Simulation summary

At the HSE06 level, NaLi2Tl3Br6 [C2/m] shows a computed smallest direct gap of 3.37 eV, a computed band gap including spin-orbit coupling of 2.84 eV and a computed minimum direct band gap with spin-orbit coupling of 3.18 eV.
At the r²SCAN level, TiRhSn [Cm] shows an energy above the convex hull of 9 meV per atom, an atomisation energy per atom of 5.15 eV atom⁻¹, a calculated density of 8.06 g/cm³ and a formation energy per atom including spin-orbit coupling of -0.691 eV atom⁻¹.
At the HSE06 with spin–orbit coupling level, tetragonal CsAuBr3 perovskite shows a ratio of electrical conductivity to relaxation time at 600 K without doping of 0.018 ×10¹⁸ per Ω m s and a ratio of electrical conductivity to relaxation time at 900 K without doping of 0.29 ×10¹⁸ per Ω m s.
According to r²SCAN, ordered YPt2Ga0.5Al0.5 [P-3m1] has a reflectance (λ = 450 nm) of 45 %, a reflectance (λ = 550 nm) of 48 %, a reflectance (λ = 633 nm) of 56 % and a reflectance (λ = 650 nm) of 58 %.
According to r²SCAN, Ca3Mg2Au4 [C2/m] has a formation enthalpy of -0.71 eV atom⁻¹.
At the r²SCAN+U level, Ag2GaCrO4 [P-3m1] shows a net spin moment of 0.00 μB per atom.
At the HSE06 level, CrN2 [P-6m2] shows a computed band-gap energy of 0.52 eV.
At the r²SCAN+U level, InTaVO6 [C2/c] shows a net spin moment of 0.11 μB per atom.
According to r²SCAN+U, CsVP2O7 [P21/c] has a hole effective mass along b of 15 m_0 and an effective hole mass along a direction tilted 6° from the c axis of 21 m_0.
According to r²SCAN, CuAlTeS [I212121] has an electron effective mass for density of states calculations of 0.26 m_0, an effective density of states in the conduction band at room temperature of 3.3e+18 cm⁻³, a CB1–CB2 separation of 1.46 eV, an effective mass (holes) of 0.90 m_0, a valence-band density-of-states effective mass of 1.2 m_0 and an effective density of states for holes at room temperature of 3.5e+19 cm⁻³.
According to r²SCAN+rVV10, P-3m1 ZrTe2 (0001)/C2/m NbSb2 (001) has a work of separation W_sep of 1.25 J/m^2, a minimum distance across the interface d_min of 2.76 Å and a work function of ZrTe2 minus that of NbSb2 of 1.25 eV.
According to r²SCAN, Sc2Hf6Zr [C2/m] has a Sc 3d contribution to N(E_F) in states per eV per Sc atom of 0.73, a Hf 5d contribution to N(E_F) in states per eV per Hf atom of 0.66 and a Zr 4d contribution to N(E_F) in states per eV per Zr atom of 0.95.
According to PBEsol, KAlSe2 [I4/mcm] (remark: without LO-TO splitting) has a highest phonon wavenumber at q = 0 (without LO–TO splitting) of 398 cm-1.
At the PBEsol level, ScGaWO6 [P-31c] shows a frequency of the highest optical mode at Γ in the computed cell of 802.4 cm-1.
At the r²SCAN+rVV10 level, Tl (0001) bonded to Nb2C (0001) shows a work of separation W_sep of 2.31 J/m^2, an adhesion work (no more than twice the surface energy of the metal) of 0.94 J/m^2, a Young's contact angle of 0 degrees and a separation between the metal and substrate slabs of 2.52 Å.
At the PBEsol level, Zr2LiS4 [P2/m] shows an average Li-site bond length (10 nearest neighbors) of 2.902 Å.
According to HSE06, Fr2AuCl4 [P4/mmm] has a computed band-gap energy of 1.79 eV.
At the PBEsol level, Hf6Al2O [P-3m1] shows an electronic DOS in a window of about ±0.2 eV centered on the Fermi energy of 0.936 states/eV per atom.
At the r²SCAN+rVV10 level, NbSeBr3 [P2/c] shows an electron effective mass in a direction tilted 2 degrees from the perpendicular to the ab plane of 0.82 m_0, a m_e* (2° from [100]) of 4.2 m_0 and an electron m* (∥ b) of 5.0 m_0.
At the r²SCAN level, Mn2AlGe [I4mm] (+2% uniaxial strain along [110]) (remark: doubtful: the average over energy may be far from the value at the Fermi level itself, and can even change the other way) shows an electronic DOS in a window of about ±0.2 eV centered on the Fermi energy of 0.604 states/eV per atom.
At the r²SCAN with spin–orbit coupling level, negative charge carriers (e⁻) in orthorhombic CaSnO3 shows a (S²σ/τ)_max at room temperature of 2.7 ×10¹⁰ W/(m K² s), a (S²σ/τ)_max at T = 600 K of 7.4 ×10¹⁰ W/(m K² s) and a (S²σ/τ)_max at T = 900 K of 13 ×10¹⁰ W/(m K² s).
At the r²SCAN level, Sc2CoP [Amm2] shows a nearest-neighbour Co–P distance of 2.38 Å, a nearest-neighbour Sc–Co distance of 2.69 Å and a nearest-neighbour Sc–P distance of 2.70 Å.
According to r²SCAN+U, the random-alloy phase of NixMn1−xMoO4 (x = 0.25) [P2/c] has an average Ni–O bond length of 2.09 Å and an average Mn–O bond length of 2.15 Å.
According to r²SCAN, Ti3Cu4 [I4/mmm] has a Ti 3d contribution to N(E_F) in states per eV per Ti atom of 0.56 and a Cu 3d contribution to N(E_F) in states per eV per Cu atom of 0.042.
According to r²SCAN, FeCo4Zn2 [Cmmm] has a CIELAB lightness of 81, a CIELAB a* of -1, a b* coordinate in CIELAB colour space of 4 and a C*_ab of 5.
At the r²SCAN level, SrScIr4 [F-43m] shows an absorption cross section per unit volume of a small sphere in water from 400 to 700 nm of 9.4 μm²/μm³ and an absorption cross section per unit volume of a small sphere in water from 700 to 1350 nm of 2.4 μm²/μm³.
At the r²SCAN level, InGaWO6 [P-31c] (at 600 K) shows a phonon thermal conductivity of 3.3 W m⁻¹ K⁻¹, a lattice thermal conductivity without isotope scattering of 3.3 W m⁻¹ K⁻¹, a lattice thermal conductivity of a polycrystal with 100 nm grains of 2.6 W m⁻¹ K⁻¹, a lattice thermal diffusivity α_L of 0.99 mm²/s, a volumetric specific heat at constant volume of 3.35 MJ/(m³ K) and an anharmonic linewidth/frequency (heat-capacity-weighted, %) of 6.3.
According to r²SCAN, NdTm3S6 [P21/m] (at 300 K) has a Λ_median of heat-carrying phonons of 39 nm, a median group speed of heat-conducting phonon modes of 2.2 km/s and a median τ of heat-carrying phonons of 18 ps.
At the HSE06 with spin–orbit coupling level, negative charge carriers (e⁻) in PbBi4Te7 [P-3m1] shows a Seebeck coefficient at room temperature and a carrier concentration of 1e+18 cm⁻³ of -101 uV/K, a Seebeck coefficient at room temperature and a carrier concentration of 1e+19 cm⁻³ of -161 uV/K and a Seebeck coefficient at room temperature and a carrier concentration of 1e+20 cm⁻³ of -40 uV/K.
At the r²SCAN+U level, NaSrFeF6 [P212121] shows a net spin moment of 0.56 μB per atom.
According to r²SCAN, PdAl6 [Cmcm] has an interband imaginary permittivity ε″ at 0.5 eV of 167, an interband imaginary permittivity ε″ at 0.75 eV of 116, an interband imaginary permittivity ε″ at 1 eV of 84, an interband imaginary permittivity ε″ at 1.25 eV of 55, an interband imaginary permittivity ε″ at 1.5 eV of 43 and an interband imaginary permittivity ε″ at 2 eV of 27.
At the r²SCAN shifted to the HSE06 gap level, LiCdF3 [P6322] shows a n_o(589 nm) of 1.51 and a refractive index at 589 nm for light polarized along c of 1.50.